Calculated properties

Compound  Space group  Functional  Result
Nb5Fe  P4/mmm  hybrid DFT (HSE06)  unit cell volume (6 atoms) 102.4 Å³
InSi5  P4/mmm  hybrid DFT (HSE06)  unit cell volume 100.4 Å³; number of formula units Z 1; volume per atom 16.74 Å³